Simulation summary

Crystal & Space group & Theory & Unscreened plasma frequency [eV] & Fermi velocity v_F (rms) [×10⁵ m/s] & Figure of merit ρ_0λ [×10⁻¹⁶ Ω m²] & Lowest plasma frequency ω_p [eV] & Largest principal plasma frequency [eV] & ρ_0λ along the best axis [×10⁻¹⁶ Ω m²] \\
\hline
Hf2Pd9Al & P4/mmm & DFT (r2SCAN) & 3.07 & 5.15 & 30.0 & 2.85 & 3.17 & 27.7 \\
TaVMn2 & Pmma & DFT (r2SCAN) & 4.29 & 4.32 & 12.8 & 3.71 & 4.68 & 10.2 \\
Ag8Zn4In & C2/m & DFT (r2SCAN) & 7.52 & 12.2 & 11.0 & 7.01 & 7.81 & 10.4 \\
VNiB3 & Cmcm & DFT (r2SCAN) & 3.16 & 2.94 & 16.3 & 2.45 & 3.68 & 12.8 \\